DFT results

## barium lanthanum niobium oxide (Ba$_{2}$LaNbO$_{6}$) (space group Fm$\bar{3}$m, no. 225)
DFT (PBE) results
unit-cell volume: 666.8 Å³
number of formula units Z: 4
volume per atom: 16.67 Å³